Calculations on a film of fcc Pb(100) on hexagonal BN(0001) with r2SCAN+rVV10 (remark: this method failed a lab check: work of separation) yield an ideal work of separation (W_sep) of 0.32 J/m².

Calculations on a film of hexagonal Ru(0001) on cubic Tl2PtCl6(111) with r2SCAN+rVV10 (remark: this method failed a lab check: work of separation) yield an ideal work of separation (W_sep) of 1.17 J/m².

With r2SCAN+rVV10, we obtain for a film of cubic TiIr3(110) on perovskite LaRhO3(100) (remark: this method failed a lab check: work of separation) an ideal work of separation (W_sep) of 3.23 J/m².

Calculations on a film of tetragonal TiAl(110) on bcc W(110) with r2SCAN+rVV10 yield an ideal work of separation (W_sep) of 4.36 J/m², a shortest nearest-neighbour distance across the interface of 2.59 Å and a CPD of -0.772 eV.

Calculations on a film of orthorhombic ScGe(111) on hexagonal CdS(10-10) with r2SCAN+rVV10 (remark: this method failed a lab check: work of separation) yield an ideal work of separation (W_sep) of 0.96 J/m².

Calculations on a film of cubic Laves phase PrPt2(100) on C15 MgCu2(100) with r2SCAN+rVV10 yield an ideal work of separation (W_sep) of 2.80 J/m², a shortest nearest-neighbour distance across the interface of 2.49 Å and a CPD of 0.56 eV.

With r2SCAN+rVV10, we obtain for a film of hexagonal BN(0001) on trigonal Tm2O2S(0001) an ideal work of separation (W_sep) of 0.39 J/m², a shortest nearest-neighbour distance across the interface of 2.97 Å and an interface dipole Δ of -0.31 eV.

Calculations on P63/mmc BN(0001) on P-3m1 CaMg2As2(0001) with r2SCAN+rVV10 yield an ideal work of separation (W_sep) of 0.356 J/m², a shortest nearest-neighbour distance across the interface of 2.88 Å and an interface dipole Δ of -0.893 eV.

With r2SCAN+rVV10, we obtain for a film of tetragonal MoSi2(101) on monoclinic SrBi2O4(100) (remark: this method failed a lab check: work of separation) an ideal work of separation (W_sep) of 0.61 J/m².

With r2SCAN+rVV10, we obtain for a film of MAX-phase Ti2AlN(0001) on trirutile MgSb2O6(101) (remark: this method failed a lab check: work of separation) an ideal work of separation (W_sep) of 5.46 J/m².

Calculations on a film of cubic CdSe(110) on tetragonal CuGaTe2(110) with r2SCAN+rVV10 yield an ideal work of adhesion of 0.94 J/m², a smallest atom-to-atom distance between the two slabs of 2.39 Å and an interface dipole Δ of 0.09 eV.

Calculations on a film of cubic NaBr(100) on tetragonal Rb2HgO2(001) with r2SCAN+rVV10 yield an ideal work of separation (W_sep) of 0.245 J/m², a shortest nearest-neighbour distance across the interface of 3.41 Å and an interface dipole Δ of 1.19 eV.

With r2SCAN+rVV10, we obtain for R-3 BaSnF6(10-10) on Fm-3m CdO(100) an ideal work of separation (W_sep) of 0.415 J/m², a shortest nearest-neighbour distance across the interface of 2.29 Å and an interface dipole Δ of 0.475 eV.

With r2SCAN+rVV10, we obtain for a film of monoclinic ZrO2(110) on orthorhombic CaB2O4(101) an ideal work of separation (W_sep) of 1.27 J/m², a shortest nearest-neighbour distance across the interface of 1.37 Å and an interface dipole Δ of -0.34 eV.

Calculations on a film of orthorhombic Sb2S3(100) on tetragonal BaWO4(001) with r2SCAN+rVV10 yield an ideal work of separation (W_sep) of 0.285 J/m², a shortest nearest-neighbour distance across the interface of 2.77 Å and an interface dipole Δ of 0.170 eV.

Calculations on a film of cubic Lu2O3(110) on tetragonal HfO2(100) with r2SCAN+rVV10 yield an ideal work of separation (W_sep) of 3.35 J/m², a shortest nearest-neighbour distance across the interface of 2.07 Å and an interface dipole Δ of -0.856 eV.